Computed values

formula, symmetry, method, result
CS2, Pnma, PET-MAD-S 1.6+D3(BJ) (machine-learned potential), unit cell volume (Z = 4) 305.3 Å³
Mg3S2Te, "Immm, no. 71", B3PW91, conventional cell volume 246.6 Å³; number of atoms in the cell 12
Mg4SiGe, "P4/mmm, no. 123", PBE, volume of the conventional unit cell (6 atoms) 130.2 Å³
K2CsCl3, "C2/m, no. 12", LDA, unit cell volume (24 atoms) 650.1 Å³; volume per atom 27.09 Å³
alpha-Ti, "P63/mmc, no. 194", PET-OMAD-S (machine-learned potential), volume of the unit cell 33.42 Å³; number of atoms in the cell 2
SrGeO2, "Pbcm, no. 57", r2SCAN, unit cell volume (Z = 4) 261.6 Å³; volume per atom 16.35 Å³
GaAg2AsSe4, "I-4, no. 82", r²SCAN+rVV10, cell volume (Z = 2) 416.6 Å³
HfTe2, "R-3m, no. 166", rVV10, cell volume (hexagonal axes) 572.6 Å³; number of formula units Z 6; volume per atom 31.81 Å³
HfTl2Se3, "P21/m, no. 11", PBEsol, cell volume 325.5 Å³; number of atoms in the cell 12
Np2LiNa3S6, "C2/m, no. 12", r2SCAN, unit cell volume (24 atoms) 539.0 Å³
Ag4Ni3Co, "R3m, no. 160", EAM (force field), "cell volume V (hexagonal axes, Z = 3) 346.5 Å³; volume per atom 14.44 Å³"
Ag3CaSi, "I4mm, no. 107", LDA, conventional cell volume 191.7 Å³; number of atoms in the cell 10
WMoO6, P4mm, PBE+U, unit cell volume 115.8 Å³; number of formula units Z 1; volume per atom 14.47 Å³
Pb4SnS3Se2, I4/mmm, LDA, volume of the conventional unit cell (Z = 2) 505.3 Å³
51R-SiC, "R3m, no. 160", Vashishta (force field), "cell volume (hexagonal axes, Z = 51) 1052 Å³"
GaNiMg4, "I422, no. 97", HSE06, unit cell volume (Z = 2) 220.3 Å³
Al4La2Sr6O15, "C2, no. 5", HSE06, unit cell volume 827.3 Å³; number of formula units Z 2
YSO, "Cmce, no. 64", PBEsol, unit cell volume (24 atoms) 386.8 Å³
δ-Er2S3, "P21/m, no. 11", PBE, volume of the unit cell 700.8 Å³; number of atoms in the cell 30
Fe4P7O24, "P-1, no. 2", r²SCAN+U, unit cell volume 885.5 Å³; number of formula units Z 2; volume per atom 12.65 Å³
Au4Ti3O8, R-3m, r2SCAN, unit cell volume (hexagonal axes) 582.3 Å³; number of formula units Z 3
MnRb2F8, "Pnma, no. 62", r²SCAN+rVV10, unit-cell volume (44 atoms) 634.5 Å³
Ir3Ti3SiGe2, "P-62m, no. 189", PET-MAD-S 1.6 (machine-learned potential), volume of the conventional unit cell (Z = 1) 133.5 Å³; volume per atom 14.83 Å³
Lu2TiO5, Ama2, r2SCAN, conventional cell volume 445.1 Å³; number of atoms in the cell 32